Calculated properties

Crystal  System  Method  Remark  Result
amorphous Al3O3N  interstitial N  HSE06  this method failed its lab check in oxides; a learned potential made the glass  standard deviation over sites of the transition level above valence band (+1/0) 0.55 eV; standard deviation over sites of the transition level above valence band (0/-1) 0.28 eV; standard deviation over sites of the transition level above valence band (-1/-2) 0.77 eV; standard deviation over sites of the transition level above valence band (-2/-3) 0.33 eV; standard deviation over sites of the transition level above valence band (+1/-1) 0.31 eV; standard deviation over sites of the transition level above valence band (0/-2) 0.39 eV
a-SiN<sub>1.333</sub>  Ca at an interstitial site (Ca<sub>i</sub>)  HSE06  this method failed its lab check in oxides; a learned potential made the glass; the carrier often lies away from the defect  standard deviation over sites of the transition level above valence band (+2/+1) 0.44 eV; standard deviation over sites of the transition level above valence band (+1/0) 0.42 eV; standard deviation over sites of the transition level above valence band (+2/0) 0.41 eV